DFT results

r²SCAN+rVV10 run on BaCuAs in P63/mmc finished: conventional cell volume = 148.2 Å³, number of formula units Z = 2
PET-OMat-S (machine-learned potential) run on K8ZnHgP2As2 in Pm finished: conventional cell volume (14 atoms) = 519.3 Å³
LDA run on CsIO3 in R3m finished: conventional cell volume (hexagonal axes, Z = 3) = 276.6 Å³, volume per atom = 18.44 Å³
r2SCAN run on Y3Zr2Sn2Ge in Cmcm finished: conventional cell volume = 793.6 Å³, number of formula units Z = 4
LDA run on Heusler LiNi2Sn finished: conventional cell volume (16 atoms) = 199.6 Å³
HSE06 run on MoGeAs in Pnma finished: conventional cell volume (Z = 4) = 189.6 Å³
AM05 run on PbSiGe2 in P-4m2 finished: conventional cell volume = 105.0 Å³, number of atoms in the cell = 4
r2SCAN run on Sn3Mg2Se2Te3 in Immm finished: conventional cell volume (20 atoms) = 562.1 Å³